{"formula": "Ce2AmO6", "sg": "P-3m1", "xc": "r2SCAN", "mean Bader atomic volume of cerium [Å^3]": 14.9, "mean Bader atomic volume of americium [Å^3]": 15.2, "mean Bader atomic volume of oxygen [Å^3]": 12.4}
{"formula": "K₂CdBr₂Cl₂", "sg": "C2/m", "xc": "PBEsol", "CBM effective mass [m_e]": 0.36}
{"formula": "C₂H₈Cl₃CuN", "sg": "P-1", "xc": "r2SCAN+rVV10", "magnetisation μ_0M [T]": 0.034}
{"formula": "film of Si₃Ge(110) [P-4m2] [diamond structure (100)] on ZnSnP₂(100) [I-42d]", "xc": "r2SCAN+rVV10 with dielectric-dependent hybrid r2SCAN band edges", "remark": "not checked against measurements", "valence band lineup (Si₃Ge measured from ZnSnP₂) [eV]": 0.01, "conduction band lineup (Si₃Ge measured from ZnSnP₂) [eV]": -0.97}
{"formula": "film of SnS₂(0001) [P-3m1] on Bi₂Te₂Se(0001) [R-3m]", "xc": "r2SCAN+rVV10 with HSE06 band edges", "valence band lineup (SnS₂ measured from Bi₂Te₂Se) [eV]": -1.82}
{"formula": "UVSe₃", "sg": "Pnma", "case": "T/K = 300", "xc": "r2SCAN", "a-axis phonon thermal conductivity κ_ph [W/(m K)]": 2.4, "phonon thermal conductivity along b [W/(m K)]": 1.8, "lattice thermal conductivity along the c axis [W/(m K)]": 1.5}
{"formula": "Sc₂O₃", "sg": "R-3c", "xc": "BLYP", "remark": "doubtful: it includes the strain energy of another functional's geometry", "formation enthalpy [eV atom⁻¹]": -3.8, "experimental value": "Sc2O3 (Ia-3): formation enthalpy = -1906.7 kJ/mol (298 K)"}
{"formula": "ScAgV2O7", "sg": "C2", "xc": "HSE06", "calculated band gap E_g [eV]": 3.5}
{"formula": "Na₃I₂Br", "sg": "I4/mmm", "xc": "r2SCAN+rVV10 shifted to the HSE06 gap", "static index of refraction (electronic only)": 1.80, "high-frequency relative permittivity": 3.24, "real refractive index (589 nm)": 1.84, "long-wavelength birefringence": 0.002, "refractive-index anisotropy at 589 nm": 0.002, "V_d": 28}
{"formula": "ScTi₂Co₂", "sg": "I4/mmm", "xc": "r2SCAN", "Sc 3d electron count per atom (filled states)": 1.7, "normalized first moment of the occupied Sc 3d projected density of states about E_F [eV]": -1.71, "Ti 3d electron count per atom (filled states)": 3.0, "normalized first moment of the occupied Ti 3d projected density of states about E_F [eV]": -1.64, "Co 3d electron count per atom (filled states)": 7.9, "normalized first moment of the occupied Co 3d projected density of states about E_F [eV]": -1.94}
{"formula": "Sc3Zr3RhTe2", "sg": "P-62m", "xc": "r2SCAN", "formation enthalpy [eV atom⁻¹]": -0.8}
{"formula": "PaHBrCl", "sg": "R3m", "xc": "r2SCAN+rVV10", "net magnetization [Bohr magnetons per atom]": 0.5}